Simulation summary

derived from displacements and Berry phases for the dielectric response (r2SCAN) predicts that Gd3ScO6 (P21/c, no. 14) has a mean infrared-active phonon frequency of 71 cm⁻¹.